Calculated properties

When Sr₆BiO₈ (strontium bismuth oxide) in Fm3̄m, cubic is calculated with r²SCAN, from the optical spectrum, the Drude plasma energy ħω_p is 1.23 eV.
We ran r²SCAN+rVV10 on C16H16BLiO20 in I-4 and found that its linear pressure coefficient of Eg is 2.2 meV/GPa, its computed band gap volume deformation potential is -0.03 eV, its computed dE_g^dir/d ln V is -0.06 eV and its bulk modulus is 11.8 GPa.
We ran r2SCAN meta-GGA on LaCeAg2O2Se2 in P4mm and found that its electric field gradient (EFG) Vzz at oxygen nuclei is -0.48 ×10²¹ V/m², its asymmetry parameter of the electric field gradient at O is 0.00, its unsigned quadrupole coupling constant (QCC) of O is 0.295 MHz and its highest NQR transition frequency for O is 0.089 MHz.
We ran r²SCAN+rVV10 on Sr₂PdSi (strontium palladium silicide) in R3m, rhombohedral (remark: metallic, and in good metals electrons carry most of the heat) and found that its ratio of bulk to shear moduli (K/G) is 2.54, its speed of longitudinal sound waves is 3.18 km s⁻¹, its transverse speed of sound is 1.61 km s⁻¹, its average acoustic velocity is 1.81 km s⁻¹, its θD is 168 K and its κ_min is 0.35 W/m-K.
We ran r²SCAN+SOC on BaNbF₇ (barium niobium fluoride) in P2₁/m, monoclinic and found that its spin splitting ΔEVB is 0.00 meV, its valence-band linear Rashba/Dresselhaus spin-splitting coefficient is 0.00 eV Å, its conduction-band spin splitting is 0.00 meV and its SOC-induced spin-splitting parameter α (conduction band) is 0.00 eV Å.
We ran DFT (PBEsol) on Ti4CuAl3 in R3m and found that its enthalpy of formation is -0.12 eV per atom.
When Ga₆ZnMg₁₆PbAg₈S₃₂ in P4̄2m, tetragonal is calculated with r²SCANh, the mean atomic volume is 22.3 Å³ per atom.
When lithium rubidium molybdate in I4̄, tetragonal is calculated with DFT (PBEsol), the lowest Γ-point phonon frequency excluding acoustic modes (imaginary reported as negative) is 70.84 cm-1, the mean high-frequency relative permittivity is 2.642, the long-wavelength index of refraction (isotropic average) is 1.625 and the ne − no is 0.008.